DFT results

compound & symmetry & functional & result \\
\hline
SrTiO3 & P4mm & PET-OMat-S (machine-learned potential) & unit-cell volume (Z = 1) 61.72 Å³ \\
As2 Ge3 P1 & C2/m & r²SCAN+rVV10 & unit-cell volume (Z = 4) 549.8 Å³ \\
wurtzite cadmium monoxide & - & PBEsol & unit-cell volume 64.34 Å³; number of atoms in the cell 4 \\
Ge1 La1 Lu1 N2 O2 & P3m1 & MACE-MPA-0 (machine-learned potential) & unit-cell volume 116.1 Å³; number of formula units Z 1; volume per atom 16.59 Å³ \\
intermetallic Mn$_{2}$FePdNi$_{2}$ & P4mm & r2SCAN & unit-cell volume (6 atoms) 77.18 Å³; volume per atom 12.86 Å³ \\
intermetallic V$_{5}$In & Cmmm & HISS+SOC & unit-cell volume (Z = 2) 170.0 Å³ \\
As1 C2 Hf4 S1 & P$\bar{6}$m2 & HSE06 & unit-cell volume (Z = 1) 122.3 Å³; volume per atom 15.29 Å³ \\
SiSn & F-43m & PBE & unit-cell volume 223.5 Å³; number of formula units Z 4 \\
UReB$_{4}$ (uranium rhenium boride) & Pbam & r2SCAN & unit-cell volume (24 atoms) 247.7 Å³ \\
K3 O6 Rb1 S1 Se1 & P3m1 & PBEsol & unit-cell volume (Z = 1) 230.5 Å³ \\
intermetallic CaScAu$_{2}$Ga$_{2}$ & P$\bar{3}$m1 & r²SCAN+SOC & unit-cell volume 120.2 Å³; number of atoms in the cell 6 \\
Ir2RhZn & Pmm2 & r2SCAN & unit-cell volume 55.61 Å³; number of formula units Z 1 \\